Calculated properties

cubic PdScLiGe (space group F4̄3m)
functional: r2SCAN meta-GGA
average phonon frequency of the Li atoms: 357 1/cm
average phonon frequency of the Sc atoms: 220 1/cm
average phonon frequency of the Pd atoms: 121 1/cm
average phonon frequency of the Ge atoms: 157 1/cm

CuSb3(PO4)6 (space group R3)
functional: r2SCAN meta-GGA
average phonon frequency of the Cu atoms: 256 1/cm
average phonon frequency of the Sb atoms: 247 1/cm
average phonon frequency of the P atoms: 644 1/cm
average phonon frequency of the O atoms: 521 1/cm

CaIrO3-type CoNaF₃
functional: r2SCAN+U
average phonon frequency of the Na atoms: 184 1/cm
average phonon frequency of the Co atoms: 222 1/cm
average phonon frequency of the F atoms: 279 1/cm

MgAgAs-type SnAuEr
functional: r2SCAN meta-GGA
centroid of the phonon DOS: 111 1/cm
θD (from mean phonon frequency): 213 K
max. phononic bandgap width: 0 1/cm
zero-point energy: 20.6 meV per atom
specific heat at constant volume at 298 K: 0.151 J/(g K)